Computed values

Within DFT-r2SCAN, Nb5Sn3C (P63/mcm, #193) is found to have a cell volume (Z = 2) of 318.7 Å³.
Within r²SCAN+U, MnFeTi2O6 (P1, #1) is found to have a cell volume of 107.7 Å³ and a number of formula units Z of 1.